Computed values

Mn₂Rh₉Ir [P4/mmm, #123], 193Ir Mössbauer effect
functional: r²SCAN
isomer shift against Ir metal (Ir): 0.76 mm/s

YTiIr [P4/nmm, #129], 193Ir Mössbauer effect
functional: r²SCAN
isomer shift against Ir metal (Ir): 2.63 mm/s

IrPdSi₂ [Pmc2₁, #26], 193Ir Mössbauer effect
functional: r²SCAN
isomer shift against Ir metal (Ir): -0.16 mm/s

W₃RuIr₂ [P4/mmm, #123], 193Ir Mössbauer effect
functional: r²SCAN
isomer shift against Ir metal (Ir): 0.76 mm/s

CaIr2Si2 [I4/mmm], 193Ir Mössbauer spectrum
functional: r²SCAN
isomer shift against Ir metal (Ir): -0.09 mm/s

La₃NiIr₂Zn₃ [P6̄2m, #189], 193Ir Mössbauer effect
functional: r²SCAN
isomer shift against Ir metal (Ir): 2.42 mm/s

HfNiIrZn [I4̄m2, #119], 193Ir Mössbauer effect
functional: r²SCAN
isomer shift against Ir metal (Ir): 0.87 mm/s

MgRhIrSn [F4̄3m, #216], 193Ir Mössbauer effect
functional: r²SCAN
isomer shift against Ir metal (Ir): -1.05 mm/s
quadrupole splitting (Ir): 0.00 mm/s

LaIrPd [Imma, #74], 193Ir Mössbauer effect
functional: r²SCAN
isomer shift against Ir metal (Ir): 0.92 mm/s

Hf₃Ni₂IrGa₃ [P6̄2m, #189], 193Ir Mössbauer effect
functional: r²SCAN
isomer shift against Ir metal (Ir): 0.71 mm/s

Ba2IrPdIn4 [Amm2], 193Ir Mössbauer spectrum
functional: r²SCAN
isomer shift against Ir metal (Ir): 0.05 mm/s